Simulation summary

When Co6In5Al in Cmmm is calculated with PBEsol, the formation energy is 0.0 eV/atom. When SrZnGa2O5 in C2 is calculated with LDA (remark: doubtful: it includes the strain energy of another functional's geometry), the formation energy is -2.1 eV/atom. We ran r2SCAN on ZnGaAlS4 in I-4 and found that its formation energy is -1.0 eV/atom. When LaCuSe3 in R-3c is calculated with LDA, the formation energy is -1.0 eV/atom. We ran HSE06 on CuPd2Sn in Fm-3m and found that its formation energy is -0.6 eV/atom. When BaMgAl3 in I-4m2 is calculated with PBEsol, the formation energy is -0.2 eV/atom. We ran r2SCAN on NaLiSn2 in R-3m and found that its formation energy is -0.2 eV/atom. We ran optB86b-vdW on Ba3Ir in Cmcm and found that its formation energy is -0.2 eV/atom. When CaAl2Br8 in C2/m is calculated with r²SCAN+rVV10, the formation energy is -1.5 eV/atom. When NbMnFeGa in F-43m is calculated with r2SCAN, the formation energy is -0.1 eV/atom. When kamiokite (Fe2Mo3O8) is calculated with r²SCAN+D4, the formation energy is -1.9 eV/atom. When YRu3B2 in P6/mmm is calculated with r2SCAN, the formation energy is -0.5 eV/atom.